Calculations on CaAg4Zn in Pmma, no. 51 with DFT (r2SCAN) yield a CIELAB lightness L* of 92, a color coordinate a* of -1, a CIE b* of 5 and a CIELAB chroma of 5.